1. Li2CuGa3 in #15: r²SCAN magnetic moment 0.00 μB/formula unit